[HSE] monoclinic Sr₂PtIrO₆ [C2/m], (311̄) facet, outermost layer O, subsurface O, O and Sr, from the bulk band edges: surface ionization energy = 5.55 eV
[r2SCAN+rVV10] trigonal GeAs₄Te₇ [P3̄m1], (0001) facet, outermost layer Te, subsurface As, Te and As, from the bulk band edges: surface ionization energy = 4.73 eV
[r²SCAN] monoclinic BaIr₂Si₉ [C2/c], (010) facet, outermost layer half a plane of Si, subsurface Ba, from the bulk band edges: surface ionization energy = 4.68 eV
[r²SCAN] cubic Ba₂SmNbO₆ [Fm3̄m], (110) facet, outermost layer 2 O, subsurface Ba₂SmNbO₂, from the bulk band edges (remark: 4f levels left out): surface ionization energy = 5.85 eV
[r2SCAN+rVV10] orthorhombic MgBe₂Te₃ [Cmc2₁], (100) facet: surface ionization energy = 5.95 eV
[r²SCAN] orthorhombic Ca₂TiO₄ [Fddd], (111) facet, outermost layer Ca, subsurface O, from the bulk band edges: surface ionization energy = 4.55 eV
[HSE] orthorhombic Bi₃GaO₆ [Cmc2₁], (110) facet, outermost layer O, subsurface Bi, O and Ga, from the bulk band edges: surface ionization energy = 6.15 eV
[r2SCAN+rVV10] orthorhombic SiSe2 [Ibam], (100) surface, ending in Se over Si, from the bulk band edges: surface ionization energy = 5.86 eV
[r²SCAN] monoclinic LaErS₃ [P2₁/m], (103̄) facet, outermost layer S, subsurface Er, ErS, LaS and S, from the bulk band edges (remark: 4f levels left out): surface ionization energy = 5.54 eV
[HSE] rhombohedral Ag₂MnTeO₆ [R3], (0001) facet, outermost layer Ag, subsurface 3 O and Mn, from the bulk band edges: surface ionization energy = 5.92 eV
[r²SCAN] CsCu3S2 [C2/m], (310) surface: surface ionization energy = 3.47 eV
[HSE] monoclinic Bi₂Se₃ [P2₁/m], (101) facet, outermost layer Bi₂Se₃, subsurface Bi₂Se₃, from the bulk band edges: surface ionization energy = 5.62 eV
[GGA-PBEsol] rhombohedral Cd₂Zn₂S₃Te [R3m], (112̄0) facet, 4.0 Å thick layer: surface ionization energy = 5.90 eV
[r²SCAN] monoclinic Ca₅As₄P₄ [C2/m], (131) facet, outermost layer P, subsurface As, from the bulk band edges: surface ionization energy = 4.44 eV
[rVV10] rhombohedral YBr₃ [R3̄], 2D form, 4 layers thick: surface ionization energy = 7.38 eV
[PBEsol+D3] SnGeSe4, sheet: ionization potential = 5.70 eV